Simulation summary

monoclinic Sr4CuRh2O9 (space group C2, #5)
functional: r2SCAN+U
conventional cell volume (Z = 6): 1300 Å³

NaCl-type barium sulfide
functional: AM05
conventional cell volume: 261.5 Å³
number of atoms in the cell: 8
volume per atom: 32.69 Å³

BaSrMgSbP (space group Cmc21)
functional: r2SCAN+rVV10
conventional cell volume (Z = 4): 639.6 Å³

LiCd2GaO4 (space group Pc)
functional: r²SCAN
conventional cell volume: 212.2 Å³
number of atoms in the cell: 16

Zn2AuInSn2Te8 (space group P-4)
functional: r²SCAN
conventional cell volume (Z = 1): 472.9 Å³

trigonal Ga2AlAs3 (space group P3m1, #156)
functional: LDA
conventional cell volume (Z = 1): 133.5 Å³
volume per atom: 22.25 Å³

orthorhombic ScNbF7 (space group Fmmm, #69)
functional: r2SCAN+rVV10
conventional cell volume: 1182 Å³
number of formula units Z: 8

tetragonal Ag2CoMnO4 (space group I-4m2, #119)
functional: PBEsol
conventional cell volume: 176.3 Å³
number of atoms in the cell: 16
volume per atom: 11.02 Å³